Computed values

formula; symmetry; method; result
intermetallic LaY6In; No. 123; r2SCAN meta-GGA; "energy above the convex hull 81 meV atom⁻¹; cohesive energy 3.99 eV per atom; DOS at E_F 0.72 per eV per atom; bare electronic specific heat coefficient γ 13.60 mJ/(mol K²); ρ 5.13 g cm⁻³"
intermetallic ScAuZn11; No. 12; r2SCAN meta-GGA; "energy above the convex hull 23 meV atom⁻¹; cohesive energy 2.00 eV per atom; DOS at E_F 0.26 per eV per atom; bare electronic specific heat coefficient γ 7.9 mJ/(mol K²); ρ 8.12 g cm⁻³; DFT+SOC formation energy -0.190 eV per atom"